Mg₄Pd₂Sn₃ (C2/m) was studied in r²SCAN, where its resistivity times mean free path along worst axis equals 16.5 ×10⁻¹⁶ Ω m². Within r²SCAN, Ba₂Zn₂Sn (Cmmm) is found to have a resistivity times mean free path along worst axis of 46.6 ×10⁻¹⁶ Ω m². Within r²SCAN, Mn₃Co₂RhAs₃ (Amm2) is found to have a resistivity times mean free path along worst axis of 37.3 ×10⁻¹⁶ Ω m² and a spin polarisation of current of 23 %. La₆HfO₁₂ (R3̄) was studied in r²SCAN, where its resistivity times mean free path along worst axis equals 135 ×10⁻¹⁶ Ω m² and its spin polarisation of current equals -100 %. SrMgInAl₂ (Imm2) was studied in r²SCAN, where its resistivity times mean free path along worst axis equals 49.8 ×10⁻¹⁶ Ω m². NiIr₂Zn (Cm) was studied in r²SCAN, where its resistivity times mean free path along worst axis equals 17.0 ×10⁻¹⁶ Ω m². Pd5Cu2Ga (Pbam) was studied in r²SCAN, where its resistivity times mean free path along worst axis equals 21.8 ×10⁻¹⁶ Ω m². UPd₅Al₂ (I4/mmm) was studied in r²SCAN, where its resistivity times mean free path along worst axis equals 38.4 ×10⁻¹⁶ Ω m² and its spin polarisation of current equals -36 %.